| Compound | Space group | Functional | Result |
|---|---|---|---|
| IrPS | #198 | hybrid DFT (HSE06) | volume of the unit cell 179.2 Å³; number of atoms in the cell 12 |
| BiSbO4 | #65 | SevenNet-l3i5 (machine-learned potential) | unit cell volume 175.2 Å³; number of atoms in the cell 12 |
| Cu3O4 | C2/m | DFT (r2SCAN) | unit cell volume 145.0 Å³; number of atoms in the cell 14 |
| Tl2CdSnSe4 | I-42m | r2SCAN+rVV10 | cell volume (16 atoms) 445.6 Å³ |
| Bi2(SeO4)(TeO3)2 | #15 | DFT (r2SCAN) | unit cell volume 933.6 Å³; number of formula units Z 4 |
| Mn2NiCu | #160 | PET-OMat-S (machine-learned potential) | cell volume V (hexagonal axes, 12 atoms) 132.3 Å³; volume per atom 11.02 Å³ |
| MnPtNiIn | #216 | DFT-PBEsol | unit cell volume (Z = 4) 235.4 Å³; volume per atom 14.71 Å³ |
| NiMoSb2 | #194 | hybrid DFT (HSE06) | volume of the conventional unit cell 146.0 Å³; number of atoms in the cell 8 |
| Cs2Rb2P2O7 | #12 | DFT (r2SCAN) | cell volume 496.3 Å³; number of atoms in the cell 26; volume per atom 19.09 Å³ |
| BaMg3 | #47 | DFT-PBEsol | unit-cell volume (Z = 1) 118.4 Å³; volume per atom 29.59 Å³ |
| TiAg | #129 | DFT (r2SCAN) | unit-cell volume (8 atoms) 138.2 Å³ |
| Hf2TiNi | #99 | mBEEF | cell volume 68.23 Å³; number of formula units Z 1 |
| HgZnF4 | #36 | DFT (r2SCAN) | conventional cell volume (24 atoms) 320.6 Å³ |
| TlInF2 | #38 | DFT-PBEsol | conventional cell volume 165.2 Å³; number of atoms in the cell 8; volume per atom 20.65 Å³ |
| NiAs-type MgSe | P63/mmc | DFT-PBEsol | conventional cell volume (4 atoms) 81.14 Å³; volume per atom 20.29 Å³ |
| Ba4Cu3O6(O2) | #160 | r2SCAN+U | unit cell volume (hexagonal axes) 703.8 Å³; number of atoms in the cell 45 |
| Cd2Hg2SSe3 | #156 | PET-OMAD-S (machine-learned potential) | conventional cell volume 220.7 Å³; number of formula units Z 1 |
| Ga2GeS | #122 | AM05 | volume of the conventional unit cell (Z = 4) 352.5 Å³ |
| Zr2Ir9Pt4Al5 | P4/mmm | DFT (r2SCAN) | volume of the unit cell (Z = 1) 292.8 Å³ |
| Rb2Na2CeO4 | #12 | hybrid DFT (HSE06) | cell volume 337.1 Å³; number of atoms in the cell 18; volume per atom 18.73 Å³ |
| YPtNi | #74 | MACE-MPA-0 (machine-learned potential) | cell volume (12 atoms) 207.0 Å³; volume per atom 17.25 Å³ |
| Sr2GeNAs | P21/m | DFT-PBEsol | volume of the conventional unit cell 230.0 Å³; number of formula units Z 2 |
| Sr3ScAlP4 | #5 | DFT (r2SCAN) | unit cell volume (Z = 4) 950.4 Å³; volume per atom 26.40 Å³ |
| Pt3Au | #47 | r2SCAN+SOC | unit cell volume 63.15 Å³; number of formula units Z 1; volume per atom 15.79 Å³ |
| Mg2PdH4 | #139 | SOGGA11 | unit cell volume 131.3 Å³; number of atoms in the cell 14 |
| Sc3PtC | Pm-3m | DFT (r2SCAN) | unit cell volume (Z = 1) 86.80 Å³ |
| Zn5Ga12O2N14 | #58 | DFT (r2SCAN) | cell volume V 767.6 Å³; number of formula units Z 2 |
| ZnCd7S4Se3Te | Pm | PET-OMAD-S (machine-learned potential) | unit cell volume 421.2 Å³; number of formula units Z 1; volume per atom 26.32 Å³ |
| KCuIn2Se4 | #121 | r2SCAN+rVV10 | cell volume (Z = 2) 463.8 Å³ |
| Ti2CoIrAs2 | #115 | DFT (r2SCAN) | cell volume 94.85 Å³; number of formula units Z 1 |
| V2F7 | #4 | r2SCAN+U | unit cell volume 509.8 Å³; number of atoms in the cell 36; volume per atom 14.16 Å³ |
| In3GaO6 | #155 | DFT-PBEsol | unit-cell volume (hexagonal axes, 60 atoms) 718.6 Å³ |